First-principles data

| formula | space group | system | method | remark | net magnetization [μB per atom] |
|---|---|---|---|---|---|
| Cu1 Ni6 O12 | P$\bar{1}$ | - | r²SCAN | - | 0.00 |
| Br6 Cd1 Cr1 K1 | P312 | (0001)-plane biaxial strain: -0.5% | LDA | - | 0.33 |
| Ce2 Cs1 Cu1 Se3 Te1 | Cmcm | - | r2SCAN+rVV10 | - | 0.00 |
| Ti2CoCu | P4/mmm | - | r²SCAN | - | 0.02 |
| Cu12Sb4S13 | I-43m | - | r²SCAN | - | 0.07 |
| N4 Nb1 Sc2 Zr1 | R$\bar{3}$m | - | r²SCAN | - | 0.00 |
| Al1 Fe1 Mn7 Ta3 | P3m1 | - | r²SCAN | - | 0.00 |
| Cs1 S3 Sc1 Zn1 | Cmcm | - | r2SCAN+rVV10 | - | 0.00 |
| Ga5 Ru6 V1 | Immm | - | r²SCAN | - | 0.00 |
| Co5 Si1 | P2/m | - | r2SCAN+rVV10 | - | 1.35 |
| Co4 Pd1 | R$\bar{3}$m | ferromagnetic order | r²SCAN | - | 1.54 |
| Hg1 Mg24 Ni3 O32 Zn4 | I4/mmm | - | r2SCAN+U | the magnetic order is undecided | 0.03 |